formula & space group & method & result \\
\hline
Ag$_{3}$Pd & Pm$\bar{3}$m & DFT-PBEsol & unit cell volume (4 atoms) 64.21 Å³ \\
C15 NbCr$_{2}$ & - & DFT-PBEsol & cell volume (Z = 8) 324.2 Å³ \\
Mg$_{6}$Pd$_{5}$Sb & Immm & DFT-r2SCAN & unit-cell volume (Z = 2) 403.9 Å³; volume per atom 16.83 Å³ \\
TaTi$_{2}$Al$_{4}$ & I4/mmm & DFT-PBEsol & cell volume V 223.8 Å³; number of formula units Z 2; volume per atom 15.98 Å³ \\
germane (GeH$_{4}$) & I2$_{1}$3 & r2SCAN+rVV10 & volume of the unit cell 371.2 Å³; number of atoms in the cell 40 \\
Ag5In3Sb4 & Pmm2 & PET-OMat-S (machine-learned potential) & conventional cell volume 295.4 Å³; number of atoms in the cell 12 \\
zirconium dialuminide (ZrAl$_{2}$) & P6/mmm & HSEsol & conventional cell volume (3 atoms) 52.72 Å³ \\
Y$_{4}$AsP$_{2}$Se & P2/m & DFT-HSE06 & unit cell volume 186.8 Å³; number of formula units Z 1; volume per atom 23.36 Å³ \\
Bi3TeS6 & P-1 & r2SCAN+rVV10 & unit-cell volume (40 atoms) 1059 Å³; volume per atom 26.47 Å³ \\
LaPtGe$_{2}$Si & I4mm & r2SCAN+SOC & unit cell volume (10 atoms) 195.5 Å³ \\
Li$_{6}$AuCd$_{5}$ & Immm & DFT-r2SCAN & unit cell volume 412.6 Å³; number of formula units Z 2; volume per atom 17.19 Å³ \\
InGa4As5 & I-4 & GFN1-xTB (tight binding) & cell volume V 483.8 Å³; number of formula units Z 2; volume per atom 24.19 Å³ \\
MoIrGe & F$\bar{4}$3m & DFT-PBEsol & volume of the unit cell (12 atoms) 203.0 Å³ \\
strontium tellurate (SrTeO$_{4}$) & R$\bar{3}$m & DFT-PBEsol & conventional cell volume (hexagonal axes, 18 atoms) 228.0 Å³ \\
titanium orthosilicate (TiSiO$_{4}$) & Cmmm & DFT (LDA) & unit cell volume (Z = 2) 107.1 Å³ \\
MgHgZn6SeSTe6 & Cm & DFT-PBEsol & unit cell volume 876.4 Å³; number of formula units Z 2 \\
La$_{8}$Ir$_{3}$ & R$\bar{3}$ & DFT-PBEsol & unit cell volume (hexagonal axes) 1030 Å³; number of atoms in the cell 33 \\
Au$_{2}$ZnSiS$_{4}$ & I$\bar{4}$2m & PET-MAD-S 1.6 (machine-learned potential) & unit cell volume 325.3 Å³; number of formula units Z 2 \\
ZnSiAsP & I2$_{1}$2$_{1}$2$_{1}$ & DFT (LDA) & volume of the unit cell 316.8 Å³; number of formula units Z 4 \\
magnesium hydroxide (Mg(OH)$_{2}$) & P31m & r2SCAN+rVV10 & volume of the conventional unit cell (Z = 3) 114.2 Å³ \\
Rh$_{8}$Au & I4/mmm & GFN1-xTB (tight binding) & conventional cell volume 264.1 Å³; number of formula units Z 2 \\
zirconium pyrophosphate (ZrP$_{2}$O$_{7}$) & P2$_{1}$/c & DFT-r2SCAN & unit cell volume 600.8 Å³; number of atoms in the cell 40; volume per atom 15.02 Å³ \\
MgAg$_{2}$SiS$_{4}$ & P$\bar{4}$2m & PET-OMAD-S (machine-learned potential) & unit cell volume (8 atoms) 168.7 Å³; volume per atom 21.09 Å³ \\
ScAl$_{3}$C$_{3}$ & P6$_{3}$/mmc & BLYP & unit-cell volume 170.8 Å³; number of atoms in the cell 14 \\